Task: estimate the r2SCAN+rVV10 with HSE06 band edges result for a lead-for-bismuth substitution (Pb_Bi) in BiInS₂Te (P2₁/m).
Answer: zero-phonon line for electron capture in charge state 0 1.27 eV, dFC (electron capture, initial charge state 0) 0.16 eV, PL peak position for radiative electron capture by the 0 charge state 1.12 eV and free-to-bound emission linewidth at 300 K (electron capture in charge state 0) 0.21 eV

Task: estimate the DFT (r2SCAN) result for GaY₂Zn₂ (C2/m).
Answer: E_form -0.52 eV atom⁻¹

Task: estimate the r2SCAN shifted to the HSE06 gap+SOC result for BiCl₆InTl₂ (R3).
Answer: computed onset–gap separation (E_onset − E_gap) 0.07 eV, photon energy at which the direct absorption coefficient reaches 10 μm⁻¹ 2.53 eV, absorption coefficient at 589 nm from direct transitions 0.00 per μm and ideal solar cell efficiency for a 0.5 μm thick absorber with direct absorption only 17.3 %

Task: estimate the hybrid DFT (HSE06) result for a vanadium-for-zinc substitution in wurtzite zinc oxide (P6₃mc) (remark: further charges may be stable).
Answer: triple donor level (2+/3+) above Ev 0.46 eV, triple donor level (2+/3+) below Ec 2.07 eV, double donor level (+/2+) above Ev 1.34 eV and double donor level (+/2+) below Ec 1.18 eV

Task: estimate the r2SCAN+rVV10 result for the tetragonal NbP(103)/monoclinic La₂Si₂O₇(100) interface (remark: this method failed a lab check: work of separation).
Answer: work of interfacial separation 0.49 J/m2

Q: What does hybrid DFT (HSE06) give for Cs2CaCl3F (Immm)?
A: The computed minimum direct band gap is 6.80 eV and the computed band gap including spin-orbit coupling is 6.77 eV.

Task: estimate the DFT (r2SCAN) result for HfMnSi (Pnma).
Answer: absolute value of the spin moment μS at the Mn site (SOC included) 3.05 Bohr magnetons

Task: estimate the DFT (PBEsol) result for AlCuNb₂Zn₂ (C2/m).
Answer: modulus of rigidity 100 GPa and elastic modulus 249 GPa

Task: estimate the DFT (r2SCAN) result for amorphous Ge0.6Zr0.4O2 on GaN (remark: a learned potential made the glass).
Answer: insulator density 4.156 g/cm3 and ion-clamped dielectric constant of the insulator 3.186

Task: estimate the DFT (r2SCAN) result for AgGaZn₂ (Imm2).
Answer: resistivity–mean free path product along the worst axis 11.2 ×10⁻¹⁶ Ω m²

Q: What does hybrid DFT (HSE06) give for F on O's site next to N on O's site in anatase TiO2 (I41/amd) (remark: F_O–N_O(+8) may not be converged; the host may rearrange around N_O(+7); N_O(+7) may not be converged)?
A: The binding energy (Fermi level at the host's own trapped hole's level, positive means attraction) is -1.38 eV.

Q: What does hybrid DFT (HSE06) give for H vacancy in In(SeO3)(OH) (P-1) (site 2i at 0.16 0.24 0.39)?
A: The double donor level (+/2+) above Ev is 0.38 eV, the double donor level (+/2+) below Ec is 4.79 eV, the donor level (0/+) above Ev is 1.26 eV, the donor level (0/+) below Ec is 3.91 eV, the acceptor level (−/0) above Ev is 2.07 eV and the acceptor level (−/0) below Ec is 3.09 eV.

Q: What does r2SCAN+rVV10 give for Sr6As3O2 (I4/mmm)?
A: The bare intraband plasma frequency ħω_p is 1.57 eV, the minimum Drude plasma frequency over polarization directions is 0.71 eV, the energy of the lowest plasmon mode is 1.05 eV, the spectral width of the transmission window above the plasmon is 1.39 eV, the αs (opaque sample) is 77 % and the visible light transmission (VLT) through a 10 nm film is 88 %.

Q: What does DFT (r2SCAN) give for CuPd₂W (R3m)?
A: The average volume per atom is 14.4 Å^3/atom.

Q: What does r2SCAN shifted to the HSE06 gap give for langasite-type Ga₅HfLa₃O₁₄?
A: The refractive index n (λ → ∞) is 1.90, the clamped-ion dielectric permittivity ε(∞) is 3.60, the refractive index at 589 nm is 1.93, the static electronic birefringence is 0.023, the birefringence at a wavelength of 589 nm is 0.024 and the constringence is 45.

Task: estimate the DFT (r2SCAN) result for a (100) slab of AsMgNa (P4/nmm) (a half-occupied layer of AsMgNa termination above AsMgNa).
Answer: surface energy 0.68 J/m2